Calculated properties

With r²SCAN, we obtain for LaCoN (space group P42/mmc) a lightness in the CIE L*a*b* color space of 70, an a* coordinate in CIELAB color space of 3, a CIE b* of 1 and a C* of 3.

With r²SCAN, we obtain for ordered Pd3Ga0.75Al0.25 (space group P4/mmm) a lightness in the CIE L*a*b* color space of 84, an a* coordinate in CIELAB color space of -3, a CIE b* of 3 and a C* of 4.

With r²SCAN, we obtain for Y4RuAg (space group F-43m) a lightness in the CIE L*a*b* color space of 81, an a* coordinate in CIELAB color space of -3, a CIE b* of -2 and a C* of 3.

With r²SCAN, we obtain for RhIr2Cu (space group P4mm) a lightness in the CIE L*a*b* color space of 90, an a* coordinate in CIELAB color space of 0.00, a CIE b* of 3 and a C* of 3.

Calculations on DyZnIn (space group P6_3/mmc) with r²SCAN yield a lightness in the CIE L*a*b* color space of 71, an a* coordinate in CIELAB color space of 4, a CIE b* of -1 and a C* of 4.

Calculations on Ca2YMgSe4 (space group P2/m) with r²SCAN yield a lightness in the CIE L*a*b* color space of 39, an a* coordinate in CIELAB color space of -2, a CIE b* of -10 and a C* of 10.

Calculations on CaAuAl6 (space group P4/mmm) with r²SCAN yield a lightness in the CIE L*a*b* color space of 80, an a* coordinate in CIELAB color space of -4, a CIE b* of -3 and a C* of 5.

With r²SCAN, we obtain for TiCu4Al (space group Cmmm) a lightness in the CIE L*a*b* color space of 77, an a* coordinate in CIELAB color space of 1, a CIE b* of 1 and a C* of 1.

Calculations on La3PtTe2 (space group I4/mmm) with r2SCAN+rVV10 yield a lightness in the CIE L*a*b* color space of 55, an a* coordinate in CIELAB color space of 4, a CIE b* of -10 and a C* of 10.

Calculations on TiRhPt4 (space group C2/m) with r²SCAN yield a lightness in the CIE L*a*b* color space of 85, an a* coordinate in CIELAB color space of 0.00, a CIE b* of -2 and a C* of 2.

With r2SCAN+rVV10, we obtain for Pd2TiTe6 (space group C2/m) a lightness in the CIE L*a*b* color space of 76, an a* coordinate in CIELAB color space of 3, a CIE b* of -3 and a C* of 4.

With r²SCAN, we obtain for TiTa2Sn (space group P4/mmm) a lightness in the CIE L*a*b* color space of 79, an a* coordinate in CIELAB color space of 4, a CIE b* of 2 and a C* of 4.

Calculations on CaAuCd (space group Pnma) with r²SCAN yield a lightness in the CIE L*a*b* color space of 83, an a* coordinate in CIELAB color space of -4, a CIE b* of -1 and a C* of 4.

Calculations on La3YPt8 (space group R3m) with r²SCAN yield a lightness in the CIE L*a*b* color space of 80, an a* coordinate in CIELAB color space of 1, a CIE b* of 4 and a C* of 4.

Calculations on Mg3Ga2Sn2 (space group C2/m) with r²SCAN yield a lightness in the CIE L*a*b* color space of 81, an a* coordinate in CIELAB color space of -1, a CIE b* of -5 and a C* of 5.

Calculations on Nb6WGa (space group Pm-3) with r²SCAN yield a lightness in the CIE L*a*b* color space of 83, an a* coordinate in CIELAB color space of 1, a CIE b* of 0.00 and a C* of 1.

Calculations on Cr3Ni (space group Pm-3n) with r²SCAN yield a lightness in the CIE L*a*b* color space of 80, an a* coordinate in CIELAB color space of -1, a CIE b* of 0.00 and a C* of 2.

With r²SCAN, we obtain for NaEuPd4 (space group F-43m) a lightness in the CIE L*a*b* color space of 81, an a* coordinate in CIELAB color space of -1, a CIE b* of 4 and a C* of 4.

Calculations on TaV4Mo5 (space group P4/mmm) with r²SCAN yield a lightness in the CIE L*a*b* color space of 81, an a* coordinate in CIELAB color space of -2, a CIE b* of 3 and a C* of 3.